DFT results

r²SCAN predicts that monoclinic Ca<sub>3</sub>ScZr<sub>2</sub>As<sub>6</sub> (C2/m, monoclinic) has a σ<sub>abs</sub>/V for a small spherical nanoparticle in water at λ = 400–700 nm of 18 μm²/μm³ and a σ<sub>abs</sub>/V for a small spherical nanoparticle in water at λ = 700–1350 nm of 6.0 μm²/μm³.

r2SCAN+rVV10 predicts that PaHBr2 (R3m) has a σ<sub>abs</sub>/V for a small spherical nanoparticle in water at λ = 400–700 nm of 4.3 μm²/μm³ and a σ<sub>abs</sub>/V for a small spherical nanoparticle in water at λ = 700–1350 nm of 14 μm²/μm³.